DFT-PBEsol predicts that Fe5Al2C3 in R-3m has a net magnetic moment of 0.4 μB/atom. DFT-PBEsol predicts that YCr2Ge2 in I4/mmm (at the lattice parameters of YCr2Si2) has a net magnetic moment of 0.0 μB/atom. r2SCAN+U predicts that BaY2NiO5 in Immm has a net magnetic moment of 0.0 μB/atom. DFT (r2SCAN) predicts that ZrIrZn in Cmcm has a net magnetic moment of 0.0 μB/atom.